First-principles data

formula, space group, functional, unit-cell volume [Å³], number of atoms in the cell
Mg9N2Te6, "Fm-3m, No. 225", r2SCAN+rVV10, 1708, 68